Computed values

| Formula | Symmetry | Theory | Remark | Result |
|---|---|---|---|---|
| Cs2SrPbF6 | I4/m | r2SCAN+rVV10 | - | magnetic moment 0.00 μB per formula unit |
| K2Pt2B | I4cm | r2SCAN meta-GGA | - | net moment per formula unit 0.00 μB |
| CrZrSbO6 | P42nm | HSE06 hybrid DFT | - | net magnetic moment 0.00 μB/formula unit |
| MnCo2TiF10 | P21/c | r2SCAN meta-GGA | another spin order may be lower | magnetic moment 0.99 μB/formula unit |
| Gd2Ru5B4 | Fmmm | r2SCAN meta-GGA | - | net magnetic moment 13.34 μB/formula unit |
| Fe3Ge | Fm-3m | DFT-LDA | - | net moment 4.92 μB per formula unit |
| HfTi3Si4 | Pm | r2SCAN meta-GGA | - | magnetic moment 0.00 μB per formula unit |
| Co2Ag2Ni | I4mm | r2SCAN meta-GGA | doubtful: it relaxed to a cell whose proportions differ from the given one's by over 8%; another spin order may be lower | total magnetic moment 4.46 μB per formula unit |
| VS2 | P63mc | rVV10 | other calculations of this phase find no net moment | net magnetic moment per formula unit 0.53 μB |
| Rb2MnGeS4 | I-42m | Hartree-Fock | - | net magnetic moment 0.00 μB per formula unit |
| SrPd3Ga2 | P6/mmm | r2SCAN meta-GGA | - | total magnetic moment 0.00 μB/formula unit |
| LiScIr4Si4 | P4/mmm | DFT (PBEsol) | - | magnetic moment 0.00 μB per formula unit |
| CuFeV4O12 | C2 | r2SCAN meta-GGA | other calculations of this phase find no net moment | magnetic moment per formula unit 5.00 μB |
| Mg3ZrIr4 | P4/mmm | r2SCAN meta-GGA | - | magnetic moment 0.00 μB per formula unit |
| ScNbB4 | P6/mmm | r2SCAN meta-GGA | - | total magnetic moment 0.00 μB per formula unit |
| Y5Ni4 | Immm | r2SCAN meta-GGA | - | net magnetic moment 0.47 μB/formula unit |